Calculated properties

* NaO6TaW [Imma, no. 74]: r2SCAN+rVV10 volume of the unit cell (36 atoms) 549.7 Å³, volume per atom 15.27 Å³
* AuInSn2 [P4/mmm, no. 123]: N12 volume of the unit cell (4 atoms) 94.47 Å³, volume per atom 23.62 Å³
* CaO6PbTi2 [I-42m, no. 121]: SevenNet-l3i5+D3(BJ) (machine-learned potential) volume of the unit cell 234.8 Å³, number of atoms in the cell 20
* AlMnNi6 [P4/mmm, no. 123]: PBEsol volume of the unit cell (8 atoms) 86.54 Å³, volume per atom 10.82 Å³
* Ag3F6K [Cmmm, no. 65]: PBEsol volume of the unit cell 325.7 Å³, number of formula units Z 2, volume per atom 16.28 Å³
* B4CoU [Pbam, no. 55]: r2SCAN volume of the unit cell 231.4 Å³, number of formula units Z 4
* MgSe2Sn [Pmc21, no. 26]: HSE06 volume of the unit cell (8 atoms) 259.7 Å³
* Si4TaV2W4Zr [Amm2, no. 38]: r2SCAN+SOC volume of the unit cell (24 atoms) 356.0 Å³, volume per atom 14.83 Å³
* AsLiRh2 [Fm-3m, no. 225]: r2SCAN volume of the unit cell 203.0 Å³, number of atoms in the cell 16
* CHfW [P3m1, no. 156]: vdW-DF2 volume of the unit cell 44.57 Å³, number of atoms in the cell 3, volume per atom 14.86 Å³
* CaH4Na2 [Cmmm, no. 65]: r2SCAN volume of the unit cell (14 atoms) 202.7 Å³
* Cu5Ni2 [C2/m, no. 12]: PET-OMat-S (machine-learned potential) volume of the unit cell (Z = 2) 160.0 Å³, volume per atom 11.43 Å³
* H3K2S4Sm3 [P-3m1, no. 164]: r2SCAN volume of the unit cell 250.4 Å³, number of formula units Z 1
* Cu4SbSn3 [P3m1, no. 156]: r2SCAN+rVV10 volume of the unit cell (Z = 2) 300.8 Å³
* BaSnSeS [P21/c]: r2SCAN+rVV10 volume of the unit cell (Z = 4) 477.9 Å³
* CoMnNaRbSe3 [P-1, no. 2]: r2SCAN volume of the unit cell 411.2 Å³, number of atoms in the cell 14
* VZrCrRu [P4mm]: MACE-MPA-0 (machine-learned potential) volume of the unit cell 59.74 Å³, number of atoms in the cell 4, volume per atom 14.93 Å³
* AgAlS2 (silver aluminium sulfide) [P63/mmc, no. 194]: mBEEF volume of the unit cell 158.0 Å³, number of formula units Z 2
* AuPb2 [I4/mcm, no. 140]: r2SCAN volume of the unit cell 314.4 Å³, number of formula units Z 4
* TiMoNi [I4mm]: AM05 volume of the unit cell (6 atoms) 81.82 Å³
* SbTe2Y3 [P-3m1, no. 164]: LDA volume of the unit cell (Z = 1) 165.3 Å³
* H6Na2Pt [Fm-3m, no. 225]: PBEsol volume of the unit cell 380.1 Å³, number of formula units Z 4
* Sr2Ca2Zn3Si5 [P-6m2]: r2SCAN volume of the unit cell 266.4 Å³, number of atoms in the cell 12, volume per atom 22.20 Å³
* Au5Li4 [I4/mmm]: r2SCAN volume of the unit cell 292.7 Å³, number of atoms in the cell 18, volume per atom 16.26 Å³
* O7RuTa2 [P21/c, no. 14]: r2SCAN+rVV10 volume of the unit cell 908.8 Å³, number of atoms in the cell 80
* BiNb4Sb3Zr4 [Amm2, no. 38]: r2SCAN volume of the unit cell 516.0 Å³, number of atoms in the cell 24
* FeO6Sc3 [P-1, no. 2]: r2SCAN+U volume of the unit cell (80 atoms) 923.2 Å³, volume per atom 11.54 Å³
* A15 SiTa3 [Pm-3n, no. 223]: TM volume of the unit cell 131.5 Å³, number of formula units Z 2, volume per atom 16.44 Å³
* C6GeSi5 [P31m, no. 157]: GFN1-xTB (tight binding) volume of the unit cell 137.6 Å³, number of atoms in the cell 12
* Mo2Si [P-3m1, no. 164]: SevenNet-l3i5 (machine-learned potential) volume of the unit cell 44.34 Å³, number of atoms in the cell 3
* ZrSiO4 (zirconium silicate) [I-4m2, no. 119]: rigid-ion Morse (force field) (remark: doubtful: it relaxed to a cell whose proportions differ from the given one's by over 8%) volume of the unit cell (12 atoms) 140.9 Å³
* FeSi-type osmium monosilicide [P213, no. 198]: MACE-MPA-0 (machine-learned potential) volume of the unit cell 107.6 Å³, number of atoms in the cell 8, volume per atom 13.46 Å³